Simulation summary

MnPSe [No. 31] by DFT-r2SCAN => unit cell volume 86.91 Å³, number of formula units Z 2
NbMoAl6 [P4/mmm] by MACE-MPA-0 (machine-learned potential) => unit cell volume (8 atoms) 120.1 Å³, volume per atom 15.01 Å³
Cs2NaWCl6 [Fm-3m] by r²SCAN+rVV10 => conventional cell volume (Z = 4) 1102 Å³
NaTiIrSn [No. 216] by DFT-HSE06 => volume of the conventional unit cell 264.9 Å³, number of atoms in the cell 16, volume per atom 16.55 Å³